DFT results

According to r2SCAN with spin–orbit coupling, ordered Ba0.5Sr0.5S (space group P63/mmc) has a valence spin splitting of 0.00 meV, a valence spin splitting coefficient α of 0.00 eV Å, a conduction spin splitting of 0.00 meV and a conduction spin splitting coefficient α of 0.00 eV Å.